Ag2CdSnS4 (Pmn2_1) by GW (G0W0 from r2SCAN) => quasiparticle weight at valence top 0.75, quasiparticle weight at conduction bottom 0.79
SrCa2Ga4O9 (R32) by HSE06 => computed smallest direct gap 4.200 eV
CaMgS2 (Cmcm) by r2SCAN => formation energy -1.97 eV per atom
RaAl2O(BO3)2 (R32) by r2SCAN with spin–orbit coupling => r2SCAN gap with the coupling 4.92 eV
CaCuAgSn2 (I-4m2) by r2SCAN => field gradient Vzz (Ca) 0.61 ×10²¹ V/m², field gradient's asymmetry (Ca) 0.00, quadrupole coupling size (Ca) 0.603 MHz, highest NQR line (Ca) 0.129 MHz, field gradient Vzz (Cu) -0.19 ×10²¹ V/m², field gradient's asymmetry (Cu) 0.00
Ba3Sc2MoO9 (P-3m1), holes by HSE06 with spin–orbit coupling => Seebeck coefficient at 900 K (doping 1e+18 per cm³) 844 μV/K, Seebeck coefficient at 900 K (doping 1e+19 per cm³) 645 μV/K, Seebeck coefficient at 900 K (doping 1e+20 per cm³) 447 μV/K, Seebeck coefficient at 900 K (doping 1e+21 per cm³) 251 μV/K
Pnma PtSi(100) on Fm-3m MgO(100), fit 2 by r2SCAN+rVV10 (remark: this method failed a lab check: work of separation) => work of separation 1.28 J/m²
Zn8Se7S (F-43m), vacancy on the selenium sublattice (V(Se)), under growth conditions most conducive to the defect, on the 4a site at (0, 0, 0) by r2SCAN with HSE06 band edges (remark: further charges may be stable) => formation energy with Fermi level at valence band top (charge +2) -0.62 eV, formation energy with Fermi level at valence band top (charge 0) 2.16 eV